First-principles data

At the PBE+D3(BJ) level, monoclinic PtTiTe$_4$ (P2/m, monoclinic) shows a unit cell volume of 152.7 Å³, a number of atoms in the cell of 6 and a volume per atom of 25.46 Å³.
According to r²SCAN, dolomite (calcium magnesium carbonate) has a unit cell volume (hexagonal axes) of 319.2 Å³, a number of formula units Z of 3 and a volume per atom of 10.64 Å³.
At the PBEsol level, tetragonal Sn$_4$Ag (P4/nbm, tetragonal) shows a unit cell volume of 250.4 Å³ and a number of formula units Z of 2.
According to r2SCAN+U, orthorhombic V$_4$Ta$_4$CrSr$_7$O$_{24}$ (Cmm2, orthorhombic) has a unit cell volume of 1002 Å³ and a number of formula units Z of 2.
According to r²SCAN, monoclinic Al$_3$P$_2$As (Cm, monoclinic) has a unit cell volume of 510.0 Å³ and a number of formula units Z of 4.
At the r²SCAN level, tetragonal CmTlPb$_2$Po$_4$ (I$\bar{4}$m2, tetragonal) shows a unit cell volume (16 atoms) of 592.6 Å³.
At the PBEsol level, monoclinic Cu$_{10}$MoV (C2/m, monoclinic) shows a unit cell volume of 289.4 Å³ and a number of formula units Z of 2.
At the r2SCAN+rVV10 level, monoclinic rubidium germanium iodide (Cc, monoclinic) shows a unit cell volume (20 atoms) of 819.4 Å³.
According to BEEF-vdW, hexagonal GaInNb$_4$C$_2$ (P$\bar{6}$m2, hexagonal) has a unit cell volume of 122.6 Å³, a number of formula units Z of 1 and a volume per atom of 15.32 Å³.
At the PBEsol level, CoNiSi2 (Pmn21) shows a unit cell volume of 92.70 Å³, a number of formula units Z of 2 and a volume per atom of 11.59 Å³.
According to Stillinger-Weber (force field), monoclinic Zn$_2$SeTe (Cm, monoclinic) has a unit cell volume of 410.3 Å³, a number of formula units Z of 4 and a volume per atom of 25.64 Å³.
According to r²SCAN, tetragonal Al$_5$PtCe (P4/mmm, tetragonal) has a unit cell volume (Z = 1) of 131.2 Å³ and a volume per atom of 18.75 Å³.
According to SevenNet-0 (machine-learned potential), triclinic Co$_2$MnS$_4$ (P$\bar{1}$, triclinic) (remark: not the ground state) has a unit cell volume of 98.08 Å³ and a number of atoms in the cell of 7.
At the vdW-DF level, RhIr3O8 (Cmmm) shows a unit cell volume (24 atoms) of 268.8 Å³.
At the LDA level, cubic copper (Fm$\bar{3}$m, cubic) shows a unit cell volume (4 atoms) of 44.46 Å³.
According to r2SCAN+rVV10, triclinic C$_4$H$_7$N$_7$O$_4$ (P$\bar{1}$, triclinic) has a unit cell volume (Z = 2) of 402.2 Å³ and a volume per atom of 9.140 Å³.
At the PBEsol level, orthorhombic Sn$_2$Cd$_2$HgTe$_5$ (Imm2, orthorhombic) shows a unit cell volume of 569.9 Å³ and a number of atoms in the cell of 20.
According to r²SCAN, Y2ZnAl (Fm-3m) has a unit cell volume of 370.7 Å³ and a number of atoms in the cell of 16.
According to PBEsol, hexagonal IrPd$_3$ (P6$_3$/mmc, hexagonal) has a unit cell volume of 115.7 Å³ and a number of atoms in the cell of 8.
According to PBEsol, InAl2P2Sb (I-4m2) has a unit cell volume (12 atoms) of 297.6 Å³.
At the AM05 level, hexagonal PdSrAs (P$\bar{6}$m2, hexagonal) shows a unit cell volume of 69.38 Å³, a number of atoms in the cell of 3 and a volume per atom of 23.13 Å³.
According to PBEsol, V2MnNi (P4/mmm) has a unit cell volume of 46.30 Å³ and a number of atoms in the cell of 4.
At the AM05 level, orthorhombic ditungsten boride (Pbcn, orthorhombic) shows a unit cell volume of 153.2 Å³, a number of formula units Z of 4 and a volume per atom of 12.77 Å³.
According to r²SCAN, ScMnB3C (Pbam) has a unit cell volume (24 atoms) of 202.6 Å³.
At the r²SCAN level, tetragonal Al$_2$RhMo$_5$ (P$\bar{4}$m2, tetragonal) shows a unit cell volume of 120.2 Å³, a number of atoms in the cell of 8 and a volume per atom of 15.03 Å³.
At the r²SCAN level, lanthanum stannate pyrochlore shows a unit cell volume of 1235 Å³ and a number of atoms in the cell of 88.
According to PBEsol, monoclinic Mg$_2$TeS (Cm, monoclinic) has a unit cell volume of 438.2 Å³ and a number of formula units Z of 4.
According to PBE+U, triclinic CoCs$_4$Ge$_2$O$_7$ (P$\bar{1}$, triclinic) has a unit cell volume of 326.3 Å³ and a number of atoms in the cell of 14.
According to MACE-MPA-0 (machine-learned potential), anatase hafnium dioxide has a unit cell volume of 171.0 Å³ and a number of formula units Z of 4.
According to r²SCAN, HfFeIrAl (F-43m) has a unit cell volume of 231.3 Å³, a number of atoms in the cell of 16 and a volume per atom of 14.46 Å³.
At the r2SCAN+rVV10 level, trigonal HfHgS$_2$ (P3m1, trigonal) shows a unit cell volume of 101.8 Å³ and a number of formula units Z of 1.
At the HSE06 level, WAlInO6 (P42nm, No. 102) shows a unit cell volume of 195.1 Å³ and a number of formula units Z of 2.